Computed values

At the HLE17 level, a Li-for-Si substitution in AlB2-type YSi₂ (2.78% Li) shows a density of states within about 0.4 eV of the Fermi energy of 0.538 states/eV per atom.